When MgV3O9 in C2/c is calculated with r²SCAN, the saturation magnetisation μ_0M_s is 0.056 T. When Sr2MnCrO6 in Fm-3m is calculated with r²SCAN+U, the saturation magnetisation μ_0M_s is 0.11 T and the Fermi-level spin polarization is -100 %. When paramontroseite VO2 in Pnma is calculated with r²SCAN, the saturation magnetisation μ_0M_s is 0.37 T and the Fermi-level spin polarization is 100 %. When TiCo4Ga in F-43m is calculated with r²SCAN, the saturation magnetisation μ_0M_s is 0.94 T and the Fermi-level spin polarization is -22 %. When NiIrCl5 in C2/m is calculated with r²SCAN+U+rVV10 (remark: the magnetic order is undecided), the saturation magnetisation μ_0M_s is 0.16 T and the lowest energy among non-FM spin configurations, referenced to FM is 0.0 meV per magnetic atom. When Sr5Zn in C2/m is calculated with r²SCAN, the saturation magnetisation μ_0M_s is 0.002 T and the Fermi-level spin polarization is 8 %. We ran r²SCAN+U on CaCr4O8 in R-3m and found that its saturation magnetisation μ_0M_s is 0.72 T and its Fermi-level spin polarization is 100 %. When ZrTi3Zn in Cmcm is calculated with r²SCAN, the saturation magnetisation μ_0M_s is 0.10 T and the Fermi-level spin polarization is 22 %. When Ni3Pt in Cmcm is calculated with r²SCAN, the saturation magnetisation μ_0M_s is 0.64 T and the Fermi-level spin polarization is -73 %. Measurements on Ni0.75Pt0.25 (alloy) find a saturation moment per atom of 0.44 μB. We ran r²SCAN on UAm6O12 in R-3 and found that its saturation magnetisation μ_0M_s is 1.46 T and its Fermi-level spin polarization is 100 %. We ran r²SCAN on Sc3NbCo8 in R3m and found that its saturation magnetisation μ_0M_s is 0.60 T and its Fermi-level spin polarization is -32 %. We ran r²SCAN on Eu(OH)2·H2O in P2_1/m and found that its saturation magnetisation μ_0M_s is 1.09 T and its Fermi-level spin polarization is 89 %. We ran r²SCAN on AgV2(P2O7)2 in P-1 and found that its saturation magnetisation μ_0M_s is 0.14 T and its Fermi-level spin polarization is 100 %. When Cs2LiNp2S6 in C2/m is calculated with r²SCAN+rVV10, the saturation magnetisation μ_0M_s is 0.18 T. We ran r²SCAN on Ru2MnSi in P4/mmm and found that its saturation magnetisation μ_0M_s is 0.70 T and its Fermi-level spin polarization is 67 %. We ran r²SCAN on FeNiPd14 in Amm2 and found that its saturation magnetisation μ_0M_s is 0.46 T and its Fermi-level spin polarization is -72 %. We ran r²SCAN on Y8IrPd2 in C2/m and found that its saturation magnetisation μ_0M_s is 0.020 T and its Fermi-level spin polarization is 0.0 %. We ran r²SCAN on Hf2Co5AlB2 in P4/mbm and found that its saturation magnetisation μ_0M_s is 0.15 T and its Fermi-level spin polarization is 61 %. When V4Cr3Rh in P4/mmm is calculated with r²SCAN, the saturation magnetisation μ_0M_s is 0.069 T and the Fermi-level spin polarization is -58 %. We ran r²SCAN+U on Ca2RhPuO6 in P21/c and found that its saturation magnetisation μ_0M_s is 0.28 T. We ran r²SCAN+U on Li2Ni3F8 in C2/m and found that its saturation magnetisation μ_0M_s is 0.48 T. When Y10Ga3Sb3 in P-62m is calculated with r²SCAN, the saturation magnetisation μ_0M_s is 0.027 T and the Fermi-level spin polarization is -16 %. We ran r²SCAN+U on Mg2FeIrO6 in R3 and found that its saturation magnetisation μ_0M_s is 0.34 T and its Fermi-level spin polarization is 100 %. We ran r²SCAN on RbV5Se8 in C2/m and found that its saturation magnetisation μ_0M_s is 0.38 T and its Fermi-level spin polarization is 100 %.